DFT results

Formula & Symmetry & Case & Functional & Remark & Result \\
\hline
Ti$_4$NiZn & No. 123 & - & r2SCAN meta-GGA & - & size of the Zn NMR quadrupolar coupling C$_Q$ 4.93 MHz; frequency of the uppermost Zn NQR line 1.48 MHz \\
Ni(Sr) alloy at 700 K & - & - & r2SCAN meta-GGA & - & free energy of grain boundary segregation -2.278 eV; segregation energy at the most favourable site -2.458 eV; lattice volume expansion per solute atom 16.338 Å^3 \\
Ba$_3$Mn$_3$O$_7$ & No. 9 & - & r2SCAN meta-GGA & - & magnetic energy difference ΔE = E$_{other}$ − E$_{FM}$ (lowest-energy other order) -115 meV per magnetic atom \\
NbCo2Ti & Fm-3m & - & SevenNet-0 (machine-learned potential) & - & minimum optical phonon frequency ω$_{min}$ at the Γ point (imaginary modes negative) -78.64 cm^-1 \\
MgPd5Te2 & I4/mmm & (001) surface & DFT (PBEsol) & - & γ$_{surf}$ 0.1 J/m² \\
NaNpTeSe & No. 160 & - & r2SCAN+rVV10 & - & average Bader volume per Na atom 9.9 Å^3; average Bader volume per Np atom 23.0 Å^3; average Bader volume per Te atom 46.5 Å^3; average Bader volume per Se atom 39.0 Å^3 \\
RbAsS3 & Immm & on the lattice of CsAsS3 & DFT (PBEsol) & - & average electron effective mass 0.99 m_e \\
AgPb$_5$Br$_{12}$ & No. 12 & - & r2SCAN+rVV10 & - & m$_{dh}$* 7.2 m_e; effective density of states in the valence band at 300 K 4.9e+20 cm^-3; spacing between the uppermost valence band and the next one of like spin 0.00 eV \\
Tl$_4$CdV$_5$O$_{15}$Cl & No. 75 & - & HSE06 hybrid DFT & - & ion-clamped dielectric constant 3.89; refractive index n 1.97; birefringence 0.088; sub-bandgap reflectance 0.107; optical polarizability 53.5 Å³ per formula unit \\
Li$_2$PbTeO$_6$ & No. 34 & - & r2SCAN meta-GGA & - & average Bader charge of Li 0.91 e; average Bader charge of Pb 2.18 e; average Bader charge of Te 3.42 e; average Bader charge of O -1.24 e \\
α-quartz GeO$_2$ & - & $\mathrm{V_{O}}$–$\mathrm{P_{Ge}}$ pair & PBE0 & P_Ge–v_O(+3) has rearranged away from the named sites; P_Ge–v_O(+3) may not be converged & (+3/+1) defect level above the top of the valence band 2.94 eV \\
Ca$_2$Fe$_{22}$O$_{33}$ & No. 1 & - & r2SCAN+U & - & E above hull 18 meV per atom; crystal density 4.82 g/cm^3 \\